DFT results

C₆H₁₀N₂S₂ (C2/c, No. 15) by r2SCAN+rVV10 → energy above hull 181 meV/atom, cohesive energy 4.33 eV/atom, density 1.50 g/cm³
Gd4Hf3O12 (P-1) by r2SCAN and HSE06 → highest polar longitudinal frequency 710 cm-1